## Ca3GeF2 (space group Cmcm, No. 63)
PET-MAD-S 1.6 (machine-learned potential) results
lowest zone-center optical phonon frequency (negative if imaginary): 77.30 cm^-1